First-principles data

Calculations on SnHgCuAgTe₄ (I-4) with r2SCAN yield a G of 17 GPa and a modulus of elasticity in tension of 44 GPa.